Computed values

## PbYGe (space group Pm, monoclinic)
r²SCAN+SOC results
energy of mixing from YGe2 and YPb2 in the Cmcm structure: 77.38 meV/atom